First-principles data

[DFT-PBE] RuO2 (P42/mnm): cell volume (Z = 2) = 64.18 Å³
[DFT (r2SCAN)] AuAg2In (P-6m2, hexagonal): unit cell volume = 75.45 Å³, number of formula units Z = 1
[r2SCAN+U] Rb5Co2F12 (P-1): conventional cell volume = 342.0 Å³, number of atoms in the cell = 19, volume per atom = 18.00 Å³
[rev-vdW-DF2] Sn6O (P-31m): cell volume V = 171.1 Å³, number of atoms in the cell = 7